At the r2SCAN shifted to the HSE06 gap with spin–orbit coupling level, Bi3TaO7 (C2221) shows a refractive index for 589 nm light polarised parallel to the a-axis of 2.61, a n (E ∥ b, λ = 589 nm) of 2.63 and a c-axis refractive index at 589 nm of 2.57.
At the r2SCAN shifted to the HSE06 gap level, hexagonal Mg₂Sn₃O₈ (P6₃mc) shows a refractive index for 589 nm light polarised normal to the c axis of 1.89 and a c-axis refractive index at 589 nm of 1.81.
According to r2SCAN shifted to the HSE06 gap, monoclinic K₆Ge₂O₇ (P2₁/c) has a n (E ∥ b, λ = 589 nm) of 1.61, a RI at 589 nm (close to the ab-plane normal) of 1.63 and a refractive index n at 8° from [100] (λ = 589 nm) of 1.63.
At the r2SCAN+U shifted to the HSE06 gap level, triclinic V₆O₇F₅ (P1) shows a refractive index n at 31° from [100] (λ = 589 nm) of 2.29, a principal refractive index at 589 nm approximately along b* of 2.50 and a refractive index (589 nm, 33° from c) of 3.58.